Simulation summary

orthorhombic Pd₄RbS₂ [Cmmm, No. 65] | r2SCAN+rVV10 | volume: 19.3 Å³ per atom
cubic ordered Na₀.₇₅Li₀.₂₅I [Pm-3m, No. 221] | PBE | volume: 33.2 Å³ per atom